Within r2SCAN, SrCa4Ag2 (space group P21/m) is found to have a volume of the conventional unit cell of 482.7 Å³ and a number of formula units Z of 2. Within r2SCAN, URuSb (space group P$\bar{6}$2m) is found to have a unit cell volume (Z = 3) of 190.1 Å³. Within r2SCAN, LaAgSi2 (space group Cmcm) is found to have a unit cell volume of 333.6 Å³ and a number of atoms in the cell of 16. Within HSE06, MnPd$_2$F$_6$ (space group P$\bar{3}$1m) is found to have a unit cell volume (Z = 1) of 121.3 Å³. IrBr$_3$ (space group C2/m) was studied in r2SCAN+rVV10, where its unit cell volume equals 418.7 Å³ and its number of atoms in the cell equals 16. Within HSE06, MgZr3Sc3Sn (space group Pm) is found to have a cell volume V (8 atoms) of 182.8 Å³. Sc$_2$IrSn (space group P4/mmm) was studied in optPBE-vdW, where its cell volume V (4 atoms) equals 80.24 Å³. Within WC, Ag$_4$Ga$_7$Al (space group Amm2) is found to have a unit cell volume of 461.4 Å³, a number of formula units Z of 2 and a volume per atom of 19.23 Å³. SrHg2InTe4 (space group P222) was studied in r2SCAN, where its unit-cell volume (16 atoms) equals 542.1 Å³. Nb3AsSe3 (space group P63/m) was studied in r2SCAN, where its conventional cell volume (Z = 2) equals 304.6 Å³. Within PBEsol, wurtz-stannite MgCu$_2$SiSe$_4$ is found to have a unit cell volume (Z = 2) of 346.2 Å³. Within r2SCAN, Ga$_4$BiSb$_3$ (space group P$\bar{4}$3m) is found to have a volume of the conventional unit cell of 236.9 Å³, a number of formula units Z of 1 and a volume per atom of 29.61 Å³.